{"formula": "Cs2 I4 Mg1", "sg": "I4/mmm", "xc": "PET-MAD-S 1.6 (machine-learned potential)", "cell volume [Å³]": 653.7, "number of atoms in the cell": 14}
{"formula": "Li5 Pt1", "sg": "C2/m", "xc": "r²SCAN", "cell volume [Å³]": 194.4, "number of formula units Z": 2, "volume per atom [Å³]": 16.20}
{"formula": "rammelsbergite (NiAs2)", "sg": "Pnnm", "xc": "r²SCAN", "cell volume [Å³]": 97.56, "number of atoms in the cell": 6}
{"formula": "Au2CuZrTe4", "sg": "I-42m", "xc": "r²SCAN", "cell volume [Å³]": 486.8, "number of atoms in the cell": 16, "volume per atom [Å³]": 30.43}
{"formula": "Ir1 Mn1 Ru1 Sb1", "sg": "F-43m", "xc": "r²SCAN", "cell volume (16 atoms) [Å³]": 245.1}
{"formula": "Cu3MgFe2O8", "sg": "R-3m", "xc": "r2SCAN+U", "cell volume (hexagonal axes, 42 atoms) [Å³]": 428.0}
{"formula": "1T-CrTe2", "sg": "P-3m1", "xc": "SCAN+rVV10", "cell volume [Å³]": 77.30, "number of atoms in the cell": 3}
{"formula": "ilmenite-type ZnGeO3", "sg": "R-3", "xc": "r2SCANh", "cell volume (hexagonal axes, 30 atoms) [Å³]": 293.1, "volume per atom [Å³]": 9.770}